DFT results

We ran DFT-PBE on wurtzite InN in P6_3mc and found that its conventional cell volume is 63.95 Å³ and its number of atoms in the cell is 4. We ran rSCAN on orthorhombic WTiPt2 in Cmmm and found that its conventional cell volume is 121.7 Å³, its number of atoms in the cell is 8 and its volume per atom is 15.22 Å³. We ran PET-MAD (a learned potential that was trained on r2SCAN), at its own relaxed structure and not DFT's on dolomite (CaMg(CO3)2) and found that its conventional cell volume (hexagonal axes) is 319.5 Å³, its number of atoms in the cell is 30 and its volume per atom is 10.65 Å³. We ran DFT-HSE06 on YAB (YAl3B4O12) and found that its conventional cell volume (hexagonal axes) is 538.5 Å³, its number of formula units Z is 3 and its volume per atom is 8.975 Å³. When monoclinic TiVO4 in Pc is calculated with DFT-PBE, the conventional cell volume (12 atoms) is 125.2 Å³. We ran optB88-vdW on SnGe2SiO8 in P-4 and found that its conventional cell volume (12 atoms) is 198.1 Å³. When orthorhombic La2In3Bi3 in Pmmm is calculated with r2SCAN+rVV10, the conventional cell volume (8 atoms) is 231.0 Å³ and the volume per atom is 28.88 Å³. When cubic GaZr3N4 in Pm-3m is calculated with r2SCAN+rVV10, the conventional cell volume (8 atoms) is 94.16 Å³ and the volume per atom is 11.77 Å³. We ran DFT-r2SCAN on orthorhombic SiGe in Cmc2_1 and found that its conventional cell volume is 171.6 Å³ and its number of atoms in the cell is 8. When rhombohedral Gd2Lu3P4 in R-3m is calculated with r2SCAN+rVV10, the conventional cell volume (hexagonal axes) is 632.1 Å³ and the number of formula units Z is 3. When SrZnAsF in P4/nmm is calculated with DFT-PBE, the conventional cell volume is 157.4 Å³, the number of atoms in the cell is 8 and the volume per atom is 19.68 Å³. We ran PET-OMAD-S (machine-learned potential) on trigonal In4Ga2N3As3 in P3m1 and found that its conventional cell volume is 235.8 Å³ and its number of formula units Z is 1.